First-principles data

Nb5W in Cmmm was studied in B3LYP, where its mass per unit volume equals 9.99 g/cm^3. SrCaN in R3m was studied in optB86b-vdW, where its mass per unit volume equals 3.03 g/cm^3, its formation energy with respect to competing phases equals 18 meV/atom and its Fermi-level density of states equals 0.32 per eV per atom. Within GGA-PBEsol, triclinic Dy₂Ga₇Ge₅ in P1 is found to have a mass per unit volume of 6.32 g/cm^3 and a Fermi-level density of states of 0.29 per eV per atom. tetragonal HgPbP₂ in I4̄2d was studied in r2SCAN meta-GGA, where its mass per unit volume equals 7.22 g/cm^3, its formation energy with respect to competing phases equals 203 meV/atom, its cohesive energy per atom equals 2.35 eV/atom and its Fermi-level density of states equals 0.02 per eV per atom. orthorhombic Li₂HgO₂ in Amm2 was studied in r2SCAN meta-GGA, where its mass per unit volume equals 6.20 g/cm^3, its formation energy with respect to competing phases equals 56 meV/atom and its cohesive energy per atom equals 3.28 eV/atom. rhombohedral HfSeS in R3m was studied in GGA-PBE, where its mass per unit volume equals 5.62 g/cm^3, its formation energy with respect to competing phases equals 1 meV/atom and its cohesive energy per atom equals 5.49 eV/atom. hexagonal CaAgP in P6̄2m was studied in r2SCAN meta-GGA, where its mass per unit volume equals 4.98 g/cm^3, its formation energy with respect to competing phases equals -21 meV/atom, its cohesive energy per atom equals 3.66 eV/atom and its Fermi-level density of states equals 0.00 per eV per atom. tetragonal magnesium boron nitride (Mg₃BN₃) in P4/mmm was studied in r2SCAN meta-GGA, where its mass per unit volume equals 2.80 g/cm^3, its formation energy with respect to competing phases equals 65 meV/atom and its cohesive energy per atom equals 4.66 eV/atom. In experiments on Mg3BN3 (tetragonal, high-pressure phase), the density is 2.8 g/cm³ (calculated from lattice parameters). hexagonal lutetium oxyselenide (Lu₂O₂Se) in P6₃/mmc was studied in rev-vdW-DF2, where its mass per unit volume equals 9.40 g/cm^3. Within r2SCAN+U, cubic Cs₂AgMoF₆ in Fm3̄m is found to have a mass per unit volume of 5.28 g/cm^3. Tl2GeF6 in Fm-3m was studied in r2SCAN+rVV10, where its mass per unit volume equals 6.66 g/cm^3, its formation energy with respect to competing phases equals 14 meV/atom and its cohesive energy per atom equals 4.04 eV/atom. orthorhombic LaMg₂Ni in Cmcm was studied in r2SCAN meta-GGA, where its mass per unit volume equals 4.58 g/cm^3, its formation energy with respect to competing phases equals -14 meV/atom, its cohesive energy per atom equals 3.21 eV/atom and its Fermi-level density of states equals 0.61 per eV per atom. Within r2SCAN meta-GGA, rhombohedral Ta₃VC₄ in R3̄m is found to have a mass per unit volume of 12.52 g/cm^3, a formation energy with respect to competing phases of 39 meV/atom, a cohesive energy per atom of 8.00 eV/atom and a Fermi-level density of states of 0.31 per eV per atom. Within rev-vdW-DF2, monoclinic TlIF in C2/m is found to have a mass per unit volume of 6.11 g/cm^3 and a formation energy with respect to competing phases of 34 meV/atom. rhombohedral Mg₃SbAs in R3̄ was studied in r2SCAN meta-GGA, where its mass per unit volume equals 3.57 g/cm^3, its formation energy with respect to competing phases equals 71 meV/atom and its cohesive energy per atom equals 2.69 eV/atom. Within r2SCAN+U, α-CoI2 in P-3m1 is found to have a mass per unit volume of 5.19 g/cm^3 and a formation energy with respect to competing phases of -276 meV/atom. Measurements on it find a density of 5.584 g/cm³ (α). tetragonal RbGdRu₄P₄ in P4/mmm was studied in r2SCAN meta-GGA, where its mass per unit volume equals 6.83 g/cm^3, its formation energy with respect to competing phases equals -2 meV/atom, its cohesive energy per atom equals 5.28 eV/atom and its Fermi-level density of states equals 0.35 per eV per atom. Within r2SCAN meta-GGA, hexagonal Ti₂Fe₃Si in P6₃/mmc (no spin) is found to have a mass per unit volume of 6.62 g/cm^3, a cohesive energy per atom of 4.88 eV/atom and a Fermi-level density of states of 1.61 per eV per atom. Within r2SCAN meta-GGA, trigonal dititanium nitride (Ti₂N) in P3̄m1 is found to have a mass per unit volume of 4.93 g/cm^3, a formation energy with respect to competing phases of 31 meV/atom, a cohesive energy per atom of 6.15 eV/atom and a Fermi-level density of states of 0.75 per eV per atom. As measured, Ti2N (P42/mnm) has a density of 4.91 g/cm³ (X-ray density). tetragonal LiGeBO₄ in I4̄ was studied in r2SCAN meta-GGA, where its mass per unit volume equals 3.66 g/cm^3, its formation energy with respect to competing phases equals -10 meV/atom and its cohesive energy per atom equals 5.51 eV/atom. BaCu2Se2 in I4/mmm was studied in r2SCAN meta-GGA, where its mass per unit volume equals 6.52 g/cm^3, its formation energy with respect to competing phases equals 28 meV/atom and its cohesive energy per atom equals 4.00 eV/atom. Within r2SCAN+U, BaMoO3 in Fm-3m is found to have a mass per unit volume of 6.82 g/cm^3. Experimentally, BaMoO3 (cubic perovskite, Pm-3m) has a density of 7.08 g/cm³ (theoretical density). Sr2MgP2 in P21/c was studied in r2SCAN+rVV10, where its mass per unit volume equals 3.28 g/cm^3, its formation energy with respect to competing phases equals 11 meV/atom and its cohesive energy per atom equals 3.79 eV/atom. Within r2SCAN meta-GGA, TaVP in Pnma is found to have a mass per unit volume of 10.55 g/cm^3, a formation energy with respect to competing phases of -69 meV/atom, a cohesive energy per atom of 6.25 eV/atom and a Fermi-level density of states of 0.57 per eV per atom. Within r2SCAN+rVV10, trigonal CdPbPo₂ in P3m1 is found to have a mass per unit volume of 8.11 g/cm^3, a formation energy with respect to competing phases of 43 meV/atom and a cohesive energy per atom of 2.61 eV/atom. monoclinic Ag₂Ni₂TiO₅ in Pm was studied in r2SCAN+U, where its mass per unit volume equals 6.50 g/cm^3 and its formation energy with respect to competing phases equals 27 meV/atom. tetragonal CsKLi₂Cl₄ in I4̄ was studied in r2SCAN+rVV10, where its mass per unit volume equals 2.52 g/cm^3, its formation energy with respect to competing phases equals 55 meV/atom and its cohesive energy per atom equals 3.44 eV/atom. Within r2SCAN+rVV10, VTcI6 in Pmn21 is found to have a mass per unit volume of 5.40 g/cm^3, a formation energy with respect to competing phases of -36 meV/atom and a cohesive energy per atom of 3.03 eV/atom. cubic LuAP (LuAlO₃) in Ia3̄ was studied in r2SCAN meta-GGA, where its mass per unit volume equals 7.40 g/cm^3, its formation energy with respect to competing phases equals 42 meV/atom and its cohesive energy per atom equals 6.86 eV/atom. In experiments on LuAlO3 (perovskite, Pnma), the density is 8.34 g/cm³ (single crystal). trigonal potassium aluminum sulfate (KAl(SO₄)₂) in P3̄ was studied in r2SCAN+rVV10, where its mass per unit volume equals 2.89 g/cm^3, its formation energy with respect to competing phases equals -35 meV/atom and its cohesive energy per atom equals 4.91 eV/atom. As measured, KAl(SO4)2 (P321) has a density of 2.75 g/cm³. Within r2SCAN meta-GGA, orthorhombic La₂RhSi₃ in Fmmm is found to have a mass per unit volume of 5.92 g/cm^3, a formation energy with respect to competing phases of 7 meV/atom, a cohesive energy per atom of 5.53 eV/atom and a Fermi-level density of states of 0.25 per eV per atom. Within r2SCAN meta-GGA, hexagonal BaAgP in P6₃/mmc is found to have a mass per unit volume of 5.84 g/cm^3, a formation energy with respect to competing phases of -64 meV/atom and a cohesive energy per atom of 3.65 eV/atom.